Calculated properties

* Cd2Zn2Ca4As3P in Pm, no. 6: DFT (PBEsol) mean electron effective mass 0.32 electron masses
* Pb3ZrTi2O9 in P4mm: DFT (PBEsol) (remark: doubtful: it relaxed to a cell whose proportions differ from the given one's by over 8%) mean electron effective mass 0.82 electron masses
* C12H15ClN4O3 in P-1, no. 2: r2SCAN+rVV10 mean electron effective mass 12.00 electron masses
* EuNa2IO6 in P21/c, no. 14: DFT (r2SCAN) mean electron effective mass 12.00 electron masses
* CrI3 in R-3: r2SCAN+U+rVV10 mean electron effective mass 3.00 electron masses
* MnY4Se7 in Cm, no. 8: r2SCAN+rVV10 mean electron effective mass 0.60 electron masses
* Tl3KRb4Cl8 in R-3m, no. 166: r2SCAN+rVV10 mean electron effective mass 0.58 electron masses
* ScSeAt in Pmmn: r2SCAN+rVV10 mean electron effective mass 1.80 electron masses
* SnBi2CaO6 in R3, no. 146: DFT (r2SCAN) mean electron effective mass 0.97 electron masses
* Be2Hg2STe3 in Pmm2: GLLB-SC mean electron effective mass 0.09 electron masses
* Bi2Ba5OSe in P4/mmm, no. 123: AK13 mean electron effective mass 0.53 electron masses
* ZnAg2Br4 in I-42m, no. 121: r2SCAN+rVV10 mean electron effective mass 0.30 electron masses